Crystal	Space group	Functional	Result
BaAgSi2	Cmcm	r²SCAN	elastic constant (C11) 89.3 GPa; elastic constant (C12) 40.0 GPa; elastic constant (C13) 34.0 GPa; elastic constant (C22) 125 GPa; elastic constant (C23) 43.2 GPa; elastic constant (C33) 102 GPa
BiO2	Pmc21, orthorhombic	r²SCAN	elastic constant (C11) 179 GPa; elastic constant (C12) 23.8 GPa; elastic constant (C13) 26.5 GPa; elastic constant (C22) 42.3 GPa; elastic constant (C23) 18.2 GPa; elastic constant (C33) 43.2 GPa
Sr2CaP2	Cmc21, orthorhombic	r2SCAN+rVV10	elastic constant (C11) 85.7 GPa; elastic constant (C12) 27.7 GPa; elastic constant (C13) 28.5 GPa; elastic constant (C22) 69.2 GPa; elastic constant (C23) 29.7 GPa; elastic constant (C33) 52.3 GPa
C3H15Cl3MnNO3P	P21	r2SCAN+rVV10	elastic constant (C11) 35.9 GPa; elastic constant (C12) 11.2 GPa; elastic constant (C13) 14.3 GPa; elastic constant (C22) 35.8 GPa; elastic constant (C23) 14.0 GPa; elastic constant (C33) 37.6 GPa
TiTa3S6	P6322, hexagonal	r²SCAN	elastic constant (C11) 229 GPa; elastic constant (C12) 56.1 GPa; elastic constant (C13) 49.8 GPa; elastic constant (C33) 162 GPa; elastic constant (C44) 68.6 GPa
Rh2GeSb	P21/m, monoclinic	r²SCAN	elastic constant (C11) 296 GPa; elastic constant (C12) 124 GPa; elastic constant (C13) 118 GPa; elastic constant (C22) 229 GPa; elastic constant (C23) 119 GPa; elastic constant (C33) 215 GPa
BaTeSe3	P21/c, monoclinic	r2SCAN+rVV10	elastic constant (C44) 14.8 GPa; elastic constant (C55) 19.4 GPa; elastic constant (C66) 15.8 GPa; elastic constant (C25) 0.2 GPa
C10H18Cu3N4O16P4	P-1, triclinic	r2SCAN+rVV10	elastic constant (C44) 42.2 GPa; elastic constant (C55) 15.5 GPa; elastic constant (C66) 15.6 GPa; elastic constant (C14) -2.7 GPa; elastic constant (C15) 7.2 GPa; elastic constant (C16) 4.2 GPa